When RhAgF6 (P21/c, no. 14) is calculated with r²SCAN, the elastic tensor component C46 is -4.2 GPa.
When the oxygen vacancy (V_O) in HfSiO4 (I41/amd, no. 141) (optimal growth conditions for forming the defect) is calculated with r²SCAN with HSE06 band edges (remark: further charges may be stable), the formation energy in the +2 charge state with the Fermi level at the valence band maximum is -4.36 eV, the formation energy in the +1 charge state with the Fermi level at the valence band maximum is -1.54 eV and the formation energy in the 0 charge state with the Fermi level at the valence band maximum is 1.53 eV.
We ran r²SCAN with HSE06 band edges on Dy on the Pb site in F2 O4 Pb2 S1 (C2/c) (in the growth regime where the defect forms most readily) and found that its defect formation energy at mid-gap is 0.85 eV.
When Pd8DyP2 (C2/m, no. 12) is calculated with r²SCAN, the phonon-limited resistivity at room temperature along the most conductive direction (r2SCAN) is 24.80 uOhm cm.
We ran the study of doping limits (r²SCAN+rVV10, against HSE06's band edges) on CdSe (Pa-3, no. 205) and found that its p-type doping limit relative to the valence band maximum is -0.26 eV and its E_C − E_F at the n-type doping limit is -1.24 eV.
We ran HSE06 on FeV3Ti2 (R-3m, no. 166) and found that its minimum optical phonon frequency ω_min at the Γ point (imaginary modes negative) is 157.0 cm⁻¹.
When the (111) surface of LaCu2O4 (C2/c) (ending in O over LaO, from the bulk band edges) is calculated with HSE06, the surface ionization potential is 5.75 eV.
When Ru5Ta3 (Pbam, no. 55) is calculated with r²SCAN, the (ρλ)_max (worst transport axis) is 34.2 ×10⁻¹⁶ Ω m².
When Ni2PtGe4 (R-3m, no. 166) is calculated with PBEsol, the density of states N(E) averaged over approximately E_F ± 0.2 eV is 0.335 states/eV per atom.
We ran r²SCAN+U and HSE06 on MoCaSbO6 (C2/c, no. 15) and found that its ν of the strongest IR band is 417 cm⁻¹, its infrared intensity I_IR of the strongest IR-active phonon is 1291 km/mol, its ΣI_IR is 8191 km/mol and its max. polar LO freq. is 761 cm⁻¹.
We ran r²SCAN on Mn6YbGe6 (Amm2, no. 38) and found that its volumetric mass density is 7.70 g/cc.
When a (001)-oriented surface of Sn2Pt2Ba (P21/m, no. 11) (outermost layer half a layer of Ba, subsurface Pt) is calculated with r²SCAN, the WF is 1.94 eV.
When ordered Rb0.5Na2.5P (Immm, no. 71) is calculated with r²SCAN+rVV10, the energy separation between the two highest valence bands is 0.00 eV.
We ran r²SCAN on a complex of the tin vacancy and a fluorine atom occupying an oxygen lattice site (V_Sn–F_O) in tetragonal rutile SnO2 (remark: F_O–v_Sn can rearrange into a lower defect; v_Sn(-4) may not be converged; v_Sn can rearrange into a lower defect) and found that its binding energy for (F_O-V_Sn)′′′ from F_O• + V_Sn′′′′ (energy released on pairing) is 2.77 eV.
When Cd2InTlF4Cl2 (I4mm, no. 107) (P = 1 GPa) is calculated with LDA, the mean atomic volume is 19.1 Å3/atom.
When cobalt-boron-phosphorus amorphous alloy (77 at.% Co, 5 at.% B and 18 at.% P) is calculated with r²SCAN (remark: a learned potential made the glass), the harmonic vibrational heat capacity per unit mass at 100 K is 0.232 J g⁻¹ K⁻¹, the harmonic vibrational heat capacity per unit mass at 150 K is 0.325 J g⁻¹ K⁻¹, the harmonic vibrational heat capacity per unit mass at 200 K is 0.378 J g⁻¹ K⁻¹, the harmonic vibrational heat capacity per unit mass at 250 K is 0.410 J g⁻¹ K⁻¹, the harmonic vibrational heat capacity per unit mass at room temperature is 0.429 J g⁻¹ K⁻¹ and the harmonic vibrational heat capacity per unit mass at 400 K is 0.452 J g⁻¹ K⁻¹.
When Bi6Sb4Se15 (P-3, no. 147) (non-spin-polarized) is calculated with r²SCAN+rVV10, the E_f is -0.32 eV/atom.
We ran r²SCAN on GaPtLa (Pnma, no. 62) and found that its reflectance at a wavelength of 450 nm is 45 %, its reflectance at a wavelength of 550 nm is 46 %, its reflectance at a wavelength of 633 nm is 51 % and its reflectance at a wavelength of 650 nm is 53 %.
We ran r²SCAN+rVV10 on InTlNa2Se4 (I-4, no. 82) and found that its m_e* (∥ ab) is 0.27 m_0 and its m_e* along c is 0.26 m_0.
When Mo2Si4O23P4 (P-1, no. 2) is calculated with r²SCAN+U and HSE06, the ν of the strongest IR band is 1011 cm⁻¹, the infrared intensity I_IR of the strongest IR-active phonon is 5388 km/mol, the ΣI_IR is 32384 km/mol and the max. polar LO freq. is 1289 cm⁻¹.
We ran r²SCAN+rVV10 on SnY3K3S8 (R-3m, no. 166) and found that its nearest-neighbour Sn–S distance is 2.61 Å, its nearest-neighbour Y–S distance is 2.73 Å and its nearest-neighbour K–S distance is 3.16 Å.
We ran r²SCAN on TaPt2Cu2 (C2/m) and found that its E_f is -0.45 eV/atom.
We ran r²SCAN on Zn3Au2Sc (P6/mmm, no. 191) and found that its bulk elastic modulus is 120 GPa.
We ran r²SCAN on a self-trapped hole in BaTaF7 (Pa-3) and found that its polaron stabilization energy is 1.89 eV, its energy level above the valence band maximum is 4.39 eV and its lattice deformation energy is 2.50 eV.